Calculated properties

Compound, Symmetry, Method, Result
Hf2Pd9Zn, P4/mmm, r2SCAN, energy above hull 5 meV/atom; cohesive energy 4.98 eV/atom; states at Fermi level 0.48 per eV per atom; unenhanced Sommerfeld coefficient 13.6 mJ/(mol K²); density 12.39 g/cm³; formation energy with spin-orbit coupling -0.719 eV/atom
TiTaMoAl, F-43m, PBEsol, lowest optical phonon at the zone centre (negative if imaginary) 159.6 cm⁻¹; mean linear thermal expansion coefficient at 300 K 6.993 10⁻⁶/K; mean Grüneisen parameter at 300 K 1.599; heat capacity at constant pressure at 300 K 93.64 J/(mol K); entropy at 298.15 K 118.36 J/(mol K)
Cu3In, "P63/mmc, #194", "r²SCAN, quasi-harmonic to first order, at constant pressure, with the electrons' part, if any", heat capacity at constant pressure at 300 K by r2SCAN 100.4 J/(mol K)
Sc3ZrN4, "Cmmm, #65", r2SCAN, isochoric heat capacity (50 K) 7.2 J/(mol K); isochoric heat capacity (100 K) 42.4 J/(mol K); isochoric heat capacity (200 K) 113.6 J/(mol K); isochoric heat capacity (298 K) 150.4 J/(mol K); isochoric heat capacity (600 K) 185.6 J/(mol K); isochoric heat capacity (1000 K) 194.4 J/(mol K)